DFT results

compound, space group, theory, remark, result
Ba3PtO4, R-3c, DFT-PBEsol, -, volume of the conventional unit cell (hexagonal axes) 884.5 Å³; number of atoms in the cell 48; volume per atom 18.43 Å³
CoCsS2, "Immm, #71", DFT-PBEsol, -, volume of the conventional unit cell 412.8 Å³; number of atoms in the cell 16
InAlGa4PAs5, Cm, DFT-r2SCAN, -, volume of the conventional unit cell 557.9 Å³; number of formula units Z 2; volume per atom 23.25 Å³
GaIn2B7N10, "P1, #1", PET-OMat-S (machine-learned potential), -, volume of the conventional unit cell 159.8 Å³; number of atoms in the cell 20
MgCaCs2Cl6, "P-3m1, #164", r²SCAN+rVV10, -, volume of the conventional unit cell 296.7 Å³; number of formula units Z 1
NaK2H2F, "Cmcm, #63", DFT-r2SCAN, -, volume of the conventional unit cell 440.6 Å³; number of formula units Z 4
Cr3B2, "P4/mbm, #127", DFT-r2SCAN, -, volume of the conventional unit cell (Z = 2) 88.90 Å³
Al2In3SbTe6, "C2/m, #12", DFT-HSE06, -, volume of the conventional unit cell 721.6 Å³; number of formula units Z 2
PbSnTeSe, R3m, HSE06+D3, -, volume of the conventional unit cell (hexagonal axes) 348.4 Å³; number of formula units Z 3
CdSrF4, "P4/mmm, #123", PET-MAD-S 1.6 (machine-learned potential), -, volume of the conventional unit cell 87.05 Å³; number of atoms in the cell 6
Al4P3N, "R3m, #160", DFT-r2SCAN, -, volume of the conventional unit cell (hexagonal axes) 426.8 Å³; number of formula units Z 3; volume per atom 17.78 Å³
NaLi2Ba3SbBi2, "Amm2, #38", MACE-MPA-0 (machine-learned potential), -, volume of the conventional unit cell (Z = 2) 624.4 Å³
Ti3W3Hf2Si8, "Pmm2, #25", DFT-PBE, -, volume of the conventional unit cell 250.3 Å³; number of formula units Z 1
Al3PtTi2, "P63/mmc, #194", EAM (force field), doubtful: it relaxed to a cell whose proportions differ from the given one's by over 8%, volume of the conventional unit cell (12 atoms) 199.0 Å³
ordered Al0.75Ga0.25As, "P-43m, #215", DFT-PBEsol, -, volume of the conventional unit cell (8 atoms) 183.9 Å³
HgAsAlSeTe3, P1, HSEsol, -, volume of the conventional unit cell 214.4 Å³; number of atoms in the cell 7